C12H12I3N2Sb (P-1) was studied in HSE, where its calculated minimum direct band gap equals 2.92 eV, its calculated band gap in the presence of spin-orbit coupling equals 2.79 eV and its calculated spin-orbit-corrected direct band-gap energy equals 2.79 eV.
PaFrB2O6 (Pmn2_1) was studied in r²SCAN, where its calculated minimum direct band gap equals 3.70 eV, its calculated band gap in the presence of spin-orbit coupling equals 3.24 eV and its calculated spin-orbit-corrected direct band-gap energy equals 3.41 eV.